When Ag$_2$Au$_8$Ni (space group C2/m, no. 12) is calculated with r²SCAN, the average partial charge on nickel by Bader partitioning is 0.40 e, the average partial charge on silver by Bader partitioning is 0.26 e and the average partial charge on gold by Bader partitioning is -0.12 e.
We ran r2SCAN+rVV10 on Br$_4$InNaSr (space group Imma, no. 74) and found that its mean Bader basin volume V$_{Bader}$ of Na is 9.4 Å³, its mean Bader basin volume V$_{Bader}$ of Sr is 20.6 Å³, its mean Bader basin volume V$_{Bader}$ of In is 32.6 Å³ and its mean Bader basin volume V$_{Bader}$ of Br is 43.5 Å³.
When CSY$_2$ (space group P6$_3$/mmc, no. 194) is calculated with AMSET (on HSE06's bands), the electron drift mobility in the photodiode is 311.8 cm² V⁻¹ s⁻¹ and the μ$_p$ in the photodiode is 128.5 cm² V⁻¹ s⁻¹.
We ran PBEsol on Ir2AuZn4 (space group Cmmm) and found that its bulk modulus B$_0$ is 171 GPa.
We ran DD-RSH-CAM on an Ag vacancy ($\mathrm{V_{Ag}}$) in wurtz-stannite AgCd$_2$GaS$_4$ (remark: further charges may be stable) and found that its ε(+/−) − E$_v$ is 0.65 eV and its E$_c$ − ε(+/−) is 2.17 eV.
When YbPtGa (space group Pnma) is calculated with r²SCAN, the plasma frequency ω$_p$ is 3.38 eV, the root-mean-square Fermi velocity is 2.96 ×10⁵ m/s, the λ × ρ$_0$ is 14.1 ×10⁻¹⁶ Ω m², the ω$_p$,min is 2.50 eV, the maximum plasma energy ħω_p is 4.11 eV and the ρλ product along the best axis is 9.51 ×10⁻¹⁶ Ω m².
We ran r2SCAN+rVV10 on amorphous Hf95Si5 oxide (remark: a learned potential made the glass) and found that its average Born effective charge of Hf is 4.97 e, its average Born effective charge of O is -2.45 e and its average Born effective charge of Si is 3.71 e.
When amorphous ITO (In:Sn = 73:27) is calculated with r2SCAN+rVV10 (remark: a learned potential made the glass; this method failed its lab check; its conductivities tend to be low), the Allen-Feldman thermal conductivity at 600 K is 0.894 W/m-K.
We ran r²SCAN on AuPt$_2$S$_4$ (space group P2/m, no. 10) and found that its m*$_{DOS}$ (electrons) is 0.50 m_0, its effective density of states for electrons at T = 300 K is 8.9e+18 per cm³, its energy difference between the first and second conduction bands is 0.16 eV, its valence-band hole effective mass is 0.90 m_0, its hole density-of-states effective mass is 1.1 m_0 and its N$_V$ (300 K) is 3.1e+19 per cm³.
We ran r²SCAN on LaAu2InGa (space group P4/nmm) and found that its ΔE$_f$ is -0.7 eV atom⁻¹.
When Ir$_2$WZn$_2$ (space group Cmmm, no. 65) is calculated with r²SCAN, the nearest-neighbour Zn–Zn distance is 2.64 Å, the shortest Ir–Zn bond length is 2.65 Å and the shortest W–Ir bond length is 2.70 Å.
When C12H12CuN10O6 (space group P-1) is calculated with r2SCAN+rVV10, the m*$_h$ (3° off [1$\bar{1}$0]) is 9.1 m_0 and the valence-band hole effective mass at an angle of 20° to the reciprocal axis c* is 34 m_0.
When TiPd2In (space group Fm-3m) is calculated with r²SCAN, the ΔE$_f$ is -0.6 eV atom⁻¹.
When Pd3Ag3Zn2Al4 (space group P-3m1) (slab: large) is calculated with RPBE, the ΔE_H (RPBE) is 0.20 eV, the RPBE E$_{ad}$(CO) is -0.38 eV and the relative adsorption energy E$_{ad}$(H) − E$_{ad}$(CO) at the RPBE level is 0.58 eV.
We ran r²SCAN on Ni$_2$In$_3$ in contact with ZnTe (110) and found that its interfacial energy is 0.79 J m-2.
When As$_4$GeIn$_2$Zn (space group I$\bar{4}$2m, no. 121) is calculated with PET-OMat-S (machine-learned potential), the average volume per atom is 27 Å^3/atom.